r²SCAN+rVV10 run on LaTe in P63/mmc finished: reflectance trough wavelength = 600 nm, reflectivity at the dip = 15 %